Computed values

the scandium gold selenide Sc2AuSe (Cmcm) was studied in DFT (r2SCAN), where its 3d-projected local density of states at the Fermi level per eV per scandium atom equals 0.73, its 5d-projected local density of states at the Fermi level per eV per gold atom equals 0.068 and its 4p-projected local density of states at the Fermi level per eV per selenium atom equals 0.043.
Rh2Zn13 intermetallic (P-1) was studied in DFT (r2SCAN), where its 4d-projected local density of states at the Fermi level per eV per rhodium atom equals 0.49 and its 3d-projected local density of states at the Fermi level per eV per zinc atom equals 0.007.
Ca2Ni4Ge3As (P4mm) was studied in DFT (r2SCAN), where its 3d-projected local density of states at the Fermi level per eV per calcium atom equals 0.35, its 3d-projected local density of states at the Fermi level per eV per nickel atom equals 0.75, its 4s-projected local density of states at the Fermi level per eV per germanium atom equals 0.045, its 4p-projected local density of states at the Fermi level per eV per germanium atom equals 0.40, its 4s-projected local density of states at the Fermi level per eV per arsenic atom equals 0.036 and its 4p-projected local density of states at the Fermi level per eV per arsenic atom equals 0.40.
Within DFT (r2SCAN), Ba4Zn4N (I4/mmm) is found to have a 5d-projected local density of states at the Fermi level per eV per barium atom of 1.02, a 3d-projected local density of states at the Fermi level per eV per zinc atom of 0.007 and a 2p-projected local density of states at the Fermi level per eV per nitrogen atom of 0.18.
Ca6CuSb2 (P-62m) was studied in r2SCAN+rVV10, where its 3d-projected local density of states at the Fermi level per eV per calcium atom equals 0.10, its 3d-projected local density of states at the Fermi level per eV per copper atom equals 0.010, its 5s-projected local density of states at the Fermi level per eV per antimony atom equals 0.003 and its 5p-projected local density of states at the Fermi level per eV per antimony atom equals 0.036.
ZnGa4Al (C2/c) was studied in DFT (r2SCAN), where its 3d-projected local density of states at the Fermi level per eV per zinc atom equals 0.014, its 4s-projected local density of states at the Fermi level per eV per gallium atom equals 0.11, its 4p-projected local density of states at the Fermi level per eV per gallium atom equals 0.28 and its 3p-projected local density of states at the Fermi level per eV per aluminum atom equals 0.23.
Within DFT (r2SCAN), Y5Fe2Ag (I4/mcm) is found to have a 4d-projected local density of states at the Fermi level per eV per yttrium atom of 0.77, a 3d-projected local density of states at the Fermi level per eV per iron atom of 0.44 and a 4d-projected local density of states at the Fermi level per eV per silver atom of 0.038.
KHgZnF6 (P-31c) was studied in DFT (r2SCAN), where its 5d-projected local density of states at the Fermi level per eV per mercury atom equals 1.07, its 3d-projected local density of states at the Fermi level per eV per zinc atom equals 0.31 and its 2p-projected local density of states at the Fermi level per eV per fluorine atom equals 0.50.
Within DFT (r2SCAN), ZrPd6In5 intermetallic (Immm) is found to have a 4d-projected local density of states at the Fermi level per eV per zirconium atom of 0.83, a 4d-projected local density of states at the Fermi level per eV per palladium atom of 0.18, a 5s-projected local density of states at the Fermi level per eV per indium atom of 0.085 and a 5p-projected local density of states at the Fermi level per eV per indium atom of 0.27.
Within DFT (r2SCAN), Mg14HfBi intermetallic (P-6m2) is found to have a 5d-projected local density of states at the Fermi level per eV per hafnium atom of 1.86, a 6s-projected local density of states at the Fermi level per eV per bismuth atom of 0.017 and a 6p-projected local density of states at the Fermi level per eV per bismuth atom of 0.45.
Ir2AgZn9 intermetallic (P4/mmm) was studied in DFT (r2SCAN), where its 5d-projected local density of states at the Fermi level per eV per iridium atom equals 0.47, its 4d-projected local density of states at the Fermi level per eV per silver atom equals 0.028 and its 3d-projected local density of states at the Fermi level per eV per zinc atom equals 0.008.
Within r2SCAN+rVV10, the strontium bismuth antimonide Sr2BiSb2 (Immm) is found to have a 4d-projected local density of states at the Fermi level per eV per strontium atom of 0.20, a 6s-projected local density of states at the Fermi level per eV per bismuth atom of 0.033, a 6p-projected local density of states at the Fermi level per eV per bismuth atom of 0.53, a 5s-projected local density of states at the Fermi level per eV per antimony atom of 0.052 and a 5p-projected local density of states at the Fermi level per eV per antimony atom of 0.47.